Computed values

Sn vacancy in Janus SnSeS (P3m1) (in the growth that favours it most) was studied in r2SCAN+rVV10 with HSE06 band edges, where its midgap formation energy equals 1.59 eV.
K2 O6 Si2 Zn1 (C222_1) (at a temperature of 600 K) was studied in DFT (r2SCAN), where its κ_L,a equals 0.84 W/(m K), its κ_L along b equals 0.91 W/(m K) and its LTC along the c-axis equals 1.5 W/(m K).
Fe1 Mg3 O8 Si2 (P2_1/c) was studied in r2SCAN+U, where its elastic stiffness constant C46 equals -1.4 GPa.
Within DFT (r2SCAN), Cu3 Fe1 Zr4 (P4/mmm) is found to have an average volume per atom of 17.2 Å^3/atom.
Bi1 K4 Np3 S8 (R-3m) was studied in r2SCAN+rVV10 shifted to the HSE06 gap, where its refractive index for 589 nm light polarised normal to the c axis equals 2.49 and its RI at 589 nm (along c) equals 2.40.
Ca2Nb2O7 (Fd-3m) was studied in hybrid DFT (HSE06), where its computed band gap E_g equals 2.93 eV. Experiment gives Ca2Nb2O7 (phase not stated) a band gap of 4.3 eV (powder).
Within hybrid DFT (HSE06), Cu1 O6 Ru1 Sr2 (Cm) is found to have a computed direct gap E_g^dir of 1.42 eV.
Within DFT (LDA), Ga3 Li1 (Pm-3m) is found to have an E_f of -0.21 eV/atom.
Be1 Br4 Na2 (Pnma) was studied in r2SCAN+rVV10, where its 4p orbital population per Br atom (occupied states) equals 5.5 and its DOS-weighted average of E − E_VBM over occupied Br 4p states equals -1.14 eV.
Within r2SCAN+rVV10, P21/m HfTe3(001) on F-43m SiC(100) is found to have a shortest distance across the interface of 2.03 Å.
C6H10Cl4CuN8 (P21/c) was studied in r2SCAN+rVV10 shifted to the HSE06 gap, where its direct-transition absorption onset at α = 1 × 10⁴ cm⁻¹ equals 3.62 eV, its computed energy difference ΔE (absorption onset minus band gap) equals 0.45 eV, its direct-transition absorption onset at α = 10 × 10⁴ cm⁻¹ equals 3.62 eV, its α at 589 nm (direct transitions only) equals 0.00 per μm and its ideal PCE at 0.5 μm absorber thickness (direct transitions only) equals 0.7 %.
CB electrons in Br3 Ca1 Rb1 (Pnma) was studied in r2SCAN + spin-orbit coupling, where its maximum PF/τ at room temperature equals 13 ×10¹⁰ W/(m K² s), its maximum PF/τ at 600 K equals 29 ×10¹⁰ W/(m K² s) and its maximum PF/τ at 900 K equals 37 ×10¹⁰ W/(m K² s).
Within DFT (r2SCAN), Ti3TcRh2 (P4/mmm) is found to have a 3d orbital population per Ti atom (occupied states) of 2.8, an E_F-referenced center of mass of the occupied Ti 3d partial DOS of -2.69 eV, a 4d orbital population per Tc atom (occupied states) of 6.3, an E_F-referenced center of mass of the occupied Tc 4d partial DOS of -2.54 eV, a 4d orbital population per Rh atom (occupied states) of 8.3 and an E_F-referenced center of mass of the occupied Rh 4d partial DOS of -3.59 eV.
Within hybrid DFT (HSE06), Cl on Se's site next to interstitial H in zinc-blende ZnSe (F-43m) is found to have a binding energy E_b (isolated defects minus complex) for (Cl(Se)–H(i))^{0} formed from Cl(Se)^{1+} + H(i)^{1-} of 1.05 eV.
Within DFT (r2SCAN), Co3 La2 Ni1 (R-3m) is found to have a magnetic moment per atom of 0.00 μ_B/atom.
Within DFT (r2SCAN), a neutral vacant Pd site in Ir1 Pd1 Pt6 (P4/mmm) (simulation box of 32 atoms) is found to have a DOS within ~0.4 eV of E_F of 1.406 states/eV per atom.
Cr1 Se3 Sn1 (R-3) was studied in r2SCAN+rVV10, where its magnetization equals 0.29 T.
a PtCoO2(11-20) (R-3m)/TeO2(101) (P4_12_12) Schottky contact was studied in r2SCAN+rVV10 with HSE06 band edges (remark: this method failed a lab check: a barrier's change between two metals on one substrate), where its φ_Bn equals 1.98 eV and its φ_Bp equals 2.15 eV.
Ba1 Mg1 Sb2 Sr1 (Cmc2_1) (at a temperature of 300 K) was studied in r2SCAN+rVV10, where its κ_L along a in a single 100 nm grain equals 1.9 W/(m K), its intragranular κ_lat along the b axis (grain size 100 nm) equals 1.0 W/(m K) and its lattice thermal conductivity along the c axis within a single 100 nm grain equals 1.3 W/(m K).
Within DFT (r2SCAN), BaCdO2 (P4/mmm) is found to have a B_0 of 93 GPa.
Br1 O1 V1 (Pmmn) (at a temperature of 600 K) was studied in r2SCAN+U+rVV10, where its cutoff frequency for 50% of the phonon heat transport equals 90 cm-1 and its cutoff frequency for 90% of the phonon heat transport equals 422 cm-1.
Within r2SCAN shifted to the HSE06 gap, Ca1 Ce2 N5 P1 (I4/mcm) is found to have a refractive index for 589 nm light polarised normal to the c axis of 4.07 and a RI at 589 nm (along c) of 3.50.
H4 O4 P2 Sr1 (C2/c) (at a temperature of 300 K) was studied in r2SCAN+rVV10, where its median group speed of heat-conducting phonon modes equals 2.6 km/s and its τ_median of heat-conducting phonons equals 7.2 ps.
Within DFT (r2SCAN), Ba3RhPt6B2 (R-3m) is found to have a principal component of the electric field gradient at the rhodium site of -7.84 ×10²¹ V/m², an EFG asymmetry parameter η at the Rh site of 0.00 and an EFG asymmetry parameter η at the B site of 0.00.